- Gd4RuCd (F-43m): DFT-r2SCAN electron count per formula unit in the interstitial region 0.04
- Ba3SiI2 (Fddd): r2SCAN+rVV10 shifted to the HSE06 gap calculated onset energy in excess of the band gap E_g 0.14 eV, direct absorption onset at α = 10 μm⁻¹ 1.23 eV, direct absorption coefficient at 589 nm 19 per μm, ideal solar conversion efficiency of a 0.5 micron thick PV cell without phonon-assisted absorption 17.0 %
- Y3RuPt2In2Sn (Amm2): DFT-r2SCAN shear modulus 42.7 GPa, Young's modulus of elasticity 113 GPa, Poisson's ratio (μ) 0.33, crystallographic density D_x 9.53 g/cm³, bulk modulus (K) 109 GPa, Ranganathan–Ostoja-Starzewski anisotropy index 0.34
- Y2Ru3Si (R-3m): DFT-r2SCAN largest sphere-integrated spin magnetisation 0.54 μ_B
- rutile HfO2 (P4_2/mnm), temperature: 300, grain: 20: Boltzmann equation in r2SCAN directionally averaged lattice thermal conductivity κ_L at 300 K from the r2SCAN phonon BTE 26.39 W/m-K, worst-direction phonon thermal conductivity k_ph at 300 K (Boltzmann transport, r2SCAN) 22.34 W/m-K, lattice thermal conductivity anisotropy ratio κ_max/κ_min at 300 K (BTE, r2SCAN) 1.54, average relative linewidth ⟨Γ/ω⟩ at 300 K from the r2SCAN phonon Boltzmann equation 1.42 %, coherence fraction κ_C/(κ_P + κ_C) at 300 K from r2SCAN BTE calculations 0.80 %, mean phonon thermal conductivity κ_ph at 300 K and 20 nm grain size calculated with the r2SCAN functional 8.9 W/m-K [measured: HfO2 (monoclinic, P21/c): thermal conductivity 1.14 W/(m K)]
- Li2PbGeS4 (I-42m): DFT-PBE lattice parameter along the a axis 6.540 Å, cell parameter along the c axis 7.989 Å [measured: a = 6.522, c = 7.76 Å (tetragonal, 173 K)]
- MgLuAu2Zn2 (P-3m1): DFT (LDA) density of electronic states g(E) within roughly 0.4 eV on either side of the Fermi level 0.423 states/eV per atom
- MgCd5Se4Te2 (P31m), using the MgZn5Se4Te2 cell parameters: DFT-r2SCAN mean NN distance 2.494 Å, average distance from the Cd site to its 4 nearest neighbors 2.573 Å